Computed values

r²SCAN+rVV10 run on La3Th2Sn3C [P63/mcm, hexagonal] finished: total magnetic moment per formula unit = 0.00 μB
HSE06 run on CsMnCl3 [R-3m, rhombohedral] (remark: not the ground state) finished: net moment = 5.0 μB/formula unit
r²SCAN run on La2Mg3Ge3 [Pbam, orthorhombic] finished: total magnetic moment per formula unit = 0.00 μB
r²SCAN run on Fe3GaCd2 [P4/mmm] (remark: another spin order may be lower) finished: total spin moment = 8.17 μB per formula unit
BEEF-vdW run on KSmO2 [R-3m] (remark: other calculations of this phase find no net moment) finished: magnetic moment per formula unit = 5.0 μB
r²SCAN+U run on BaLaMoTcO6 [Pc, monoclinic] finished: net moment = 0.00 μB/formula unit
HSEsol run on Ba2PbWO6 [C2/m] finished: total magnetization = 0.00 μB per formula unit
HSEsol run on Re3VS6Se2 [P3m1, trigonal] (remark: another spin order may be lower) finished: total magnetic moment = 3.78 μB per formula unit
HSE06 run on Co2Fe2PdPtNi2 [P2/m, monoclinic] (remark: another spin order may be lower) finished: magnetic moment = 12.77 μB/formula unit
r²SCAN run on Ba2CaMgSi2 [Pmc21, orthorhombic] finished: magnetic moment per formula unit = 0.00 μB
r²SCAN+rVV10 run on TlF [Cmcm] finished: total magnetization = 0.00 μB per formula unit
HSE06 run on K2CuPO4 [C2/m] finished: magnetic moment = 0.00 μB/formula unit
v2-sregTM run on Y2CoCuO6 [R-3] finished: total spin moment = 0.45 μB/formula unit
r²SCAN run on Zn2MoO5 [P-1, triclinic] finished: total spin moment per formula unit = 0.00 μB
r²SCAN+rVV10 run on Co3AsP [P4/nmm, tetragonal] (remark: the magnetic order is undecided) finished: net moment = 0.00 μB/formula unit
r²SCAN run on SrZn3Ga [I4mm, tetragonal] finished: net magnetic moment = 0.00 μB/formula unit
PBEsol+SOC run on Sc3VN4 [Cmmm, orthorhombic] (remark: other calculations of this phase find no net moment) finished: total magnetization = 0.92 μB per formula unit
r²SCAN run on Pd2ThSe2 [P-3m1] finished: net moment per formula unit = 0.00 μB
r²SCAN+U+rVV10 run on BiMnO3 [Pc, monoclinic] finished: magnetic moment per formula unit = 4.0 μB
r²SCAN run on SrBeF4 [P21/c, monoclinic] finished: total spin moment per formula unit = 0.00 μB
r²SCAN+rVV10 run on Bi2BeV2O9 [Cmc21, orthorhombic] finished: total spin moment = 0.00 μB/formula unit
r²SCAN+U run on Fe21Al8O40 [P1, triclinic] finished: total spin moment per formula unit = 40.00 μB
LDA run on BaMnAs [P4/nmm] (remark: other calculations of this phase find no net moment) finished: net moment per formula unit = 1.69 μB
PBEsol run on Fe3CoNi2 [C2/m, monoclinic] (remark: another spin order may be lower) finished: total magnetization = 10.55 μB per formula unit
PBEsol+SOC run on Mn3CuN [P-4m2, tetragonal] finished: magnetic moment per formula unit = 0.00 μB
r²SCAN run on MnNiSTe [R3m, rhombohedral] (remark: other calculations of this phase find no net moment) finished: magnetic moment per formula unit = 3.60 μB
HSE06 run on MnHfF6 [R-3, rhombohedral] (remark: doubtful; other calculations of this phase find no net moment) finished: net moment per formula unit = 5.00 μB
r²SCAN run on Mn2RuBe [F-43m, cubic] finished: net moment per formula unit = 0.03 μB
WC run on HfCrC2 [P4/mmm, tetragonal] (remark: not the ground state) finished: total spin moment per formula unit = 1.65 μB
PBEsol run on MnPd2 [Pnma] finished: total magnetization = 0.00 μB per formula unit
HSE06 run on Cu2Al2Te3Se [P2221, orthorhombic] finished: total magnetic moment = 0.00 μB/formula unit
HSE06 run on La2Co4Bi3As [Amm2] (remark: doubtful: the cell isn't fully relaxed; another spin order may be lower) finished: magnetic moment = 6.93 μB/formula unit